DFT (r2SCAN) run on FeMg2Sc6 in Amm2 finished: hull distance = 98 meV per atom, cohesion energy = 3.53 eV per atom, N(EF) = 0.93 per eV per atom, bare Sommerfeld coefficient = 19.62 mJ/(mol K²), ρ_calc = 2.98 g/cm3
PBEsol+DMFT run on PrCoGe3 in I4mm finished: Sommerfeld coefficient = 4.380 mJ/(mol K²)
DFT (r2SCAN) run on LaCd2Ca in Fm-3m finished: softest optical mode frequency at q = 0 (negative if unstable) = 71.52 cm^-1, mean coefficient of linear thermal expansion at T = 300 K = 14.62 10⁻⁶/K, heat-capacity-weighted average of the mode Grüneisen parameters at 300 K = 1.335, Cp at 300 K = 101.28 J/(mol K), S(298.15 K) = 189.36 J/(mol K)
r2SCAN+DMFT at 600 K with a fixed double counting run on Cr3GeC in Cmcm, double counting: fixed, bands: r2scan, kelvin: 600 finished: share of the density of states projected onto magnetic ions at the poorer gap edge in dynamical mean-field theory (0 if there is no gap or a wide band sets it) = 0.00 %, electronic heat capacity coefficient by DMFT = 27.0 mJ/(mol K²)
DFT (r2SCAN) run on MnHgCu2S4 in I-42m finished: hull distance = 33 meV per atom, cohesion energy = 3.37 eV per atom, N(EF) = 0.35 per eV per atom, bare Sommerfeld coefficient = 6.64 mJ/(mol K²), ρ_calc = 5.35 g/cm3, ΔHf (incl. SOC) = -0.460 eV per atom
DFT (r2SCAN) run on Bi2TbO4I in P4/mmm finished: CV,m at 50 K = 56.0 J/(mol K), CV,m at 100 K = 99.2 J/(mol K), CV,m at 200 K = 149.6 J/(mol K), CV,m at 298 K = 172.0 J/(mol K), CV,m at 600 K = 192.0 J/(mol K), CV,m at 1000 K = 196.8 J/(mol K)
DFT (r2SCAN) run on melilite-type Be2Gd2GeO7 finished: phonon entropy Sph(50 K) = 12 J/(mol K), phonon entropy Sph(100 K) = 47 J/(mol K), phonon entropy Sph(200 K) = 127 J/(mol K), phonon entropy Sph(298 K) = 200 J/(mol K), phonon entropy Sph(600 K) = 368 J/(mol K), phonon entropy Sph(1000 K) = 510 J/(mol K)
PBEsol+DMFT run on Co5IrMo2 in Amm2 finished: Sommerfeld coefficient = 36.352 mJ/(mol K²)
DFT (r2SCAN) run on Ir2Sr3Ge4 in C2/m finished: hull distance = 76 meV per atom, cohesion energy = 4.55 eV per atom, N(EF) = 0.42 per eV per atom, bare Sommerfeld coefficient = 8.91 mJ/(mol K²), ρ_calc = 7.08 g/cm3, ΔHf (incl. SOC) = -0.638 eV per atom
r2SCAN+rVV10 run on GeSbTe3 in R-3 finished: phonon entropy Sph(50 K) = 47.0 J/(mol K), phonon entropy Sph(100 K) = 105.5 J/(mol K), phonon entropy Sph(200 K) = 181.5 J/(mol K), phonon entropy Sph(298 K) = 229.0 J/(mol K), phonon entropy Sph(600 K) = 314.5 J/(mol K), phonon entropy Sph(1000 K) = 378.0 J/(mol K)
r2SCAN+rVV10, harmonic run on TiTe4 in P4/mcc finished: band-edge frequency ratio f_upper/f_lower of the first phononic bandgap calculated with r2SCAN (1 if no gap exists) = 1, E_ZPE (r2SCAN) = 22.9 meV per atom, r2SCAN phonon entropy Sph(298 K) = 206.5 J/(mol K)
DFT (r2SCAN) run on W2CaB6 in Immm finished: hull distance = 42 meV per atom, cohesion energy = 6.51 eV per atom, N(EF) = 0.29 per eV per atom, bare Sommerfeld coefficient = 6.12 mJ/(mol K²), ρ_calc = 8.39 g/cm3, ΔHf (incl. SOC) = -0.376 eV per atom
DFT (r2SCAN) run on AlNaRbF6 in P312 finished: hull distance = 125 meV per atom, cohesion energy = 4.20 eV per atom, N(EF) = 1.30 per eV per atom, bare Sommerfeld coefficient = 27.54 mJ/(mol K²), ρ_calc = 2.68 g/cm3
r2SCAN+U run on PdFeNi2O6 in R3 finished: CV,m at 50 K = 16 J/(mol K), CV,m at 100 K = 63 J/(mol K), CV,m at 200 K = 147 J/(mol K), CV,m at 298 K = 191 J/(mol K), CV,m at 600 K = 232 J/(mol K), CV,m at 1000 K = 243 J/(mol K)
DFT (r2SCAN) run on Rh2Mg3Sr2 in C2/m finished: hull distance = 22 meV per atom, cohesion energy = 3.12 eV per atom, N(EF) = 0.51 per eV per atom, bare Sommerfeld coefficient = 8.47 mJ/(mol K²), ρ_calc = 4.48 g/cm3
DFT (r2SCAN) run on Ta3Ti3Si4 in Amm2 finished: hull distance = 0.0 meV per atom, cohesion energy = 6.43 eV per atom, N(EF) = 0.32 per eV per atom, bare Sommerfeld coefficient = 7.5 mJ/(mol K²), ρ_calc = 8.67 g/cm3, ΔHf (incl. SOC) = -0.773 eV per atom